Calculations on Y4AuCu2Zn (space group R-3m) with DFT-r2SCAN yield a volume of the conventional unit cell (hexagonal axes) of 524.8 Å³, a number of formula units Z of 3 and a volume per atom of 21.87 Å³.
With r2SCANh, we obtain for TiSi15C16 (space group P3m1) a volume of the conventional unit cell (32 atoms) of 334.4 Å³ and a volume per atom of 10.45 Å³.
With DFT-r2SCAN, we obtain for α-quartz-type gallium orthoarsenate a volume of the conventional unit cell (Z = 3) of 247.9 Å³.
With PET-OMAD-S (machine-learned potential), we obtain for gold scandium oxide (AuScO$_{2}$) (space group R-3m, #166) a volume of the conventional unit cell (hexagonal axes, 12 atoms) of 162.4 Å³.
Calculations on Hg$_{5}$OS$_{4}$ (space group I-4m2, #119) with DFT-r2SCAN yield a volume of the conventional unit cell of 481.4 Å³ and a number of atoms in the cell of 20.
With DFT-PBEsol, we obtain for Cd$_{2}$HgSSe$_{2}$ (space group Cmc2$_{1}$, #36) a volume of the conventional unit cell (Z = 4) of 651.8 Å³.
Calculations on magnesium copper zinc oxide (MgCu$_{2}$ZnO$_{4}$) (space group Pm, #6) with MACE-MPA-0 (machine-learned potential) yield a volume of the conventional unit cell of 96.07 Å³ and a number of formula units Z of 1.
With PET-OMAD-S+D3(BJ) (machine-learned potential), we obtain for Sb$_{8}$Se$_{5}$STe$_{6}$ (space group P1, #1) a volume of the conventional unit cell of 539.4 Å³ and a number of formula units Z of 1.
Calculations on the Mg-Zr-Au compound Mg$_{2}$ZrAu (space group I4/mmm, #139) with EAM (force field) (remark: doubtful: it relaxed to a cell whose proportions differ from the given one's by over 8%) yield a volume of the conventional unit cell (16 atoms) of 327.3 Å³ and a volume per atom of 20.46 Å³.
Calculations on HfSSe (space group P3m1, #156) with PBE+D3(BJ) yield a volume of the conventional unit cell of 68.89 Å³ and a number of atoms in the cell of 3.
Calculations on the Sr-Ga compound Sr$_{2}$Ga (space group C2/m, #12) with r2SCAN+rVV10 yield a volume of the conventional unit cell (Z = 4) of 472.3 Å³ and a volume per atom of 39.36 Å³.
With DFT-PBEsol, we obtain for the Ti-Rh-Ag compound Ti$_{4}$RhAg (space group P4/mmm, #123) a volume of the conventional unit cell (6 atoms) of 95.01 Å³ and a volume per atom of 15.84 Å³.
With r2SCAN+U, we obtain for mercury(II) metavanadate (space group I4/mmm, #139) a volume of the conventional unit cell (Z = 4) of 1137 Å³.
With DFT-PBEsol, we obtain for indium manganese bromide (InMnBr$_{3}$) (space group R3m, #160) (remark: not the ground state) a volume of the conventional unit cell (hexagonal axes) of 436.2 Å³ and a number of formula units Z of 3.
With DFT-HSE06, we obtain for KHCl$_{2}$ (space group C2/m, #12) a volume of the conventional unit cell (8 atoms) of 252.1 Å³.
With DFT-PBE, we obtain for Y2V2Rh3Al7 (space group Cmcm) a volume of the conventional unit cell (Z = 4) of 936.9 Å³.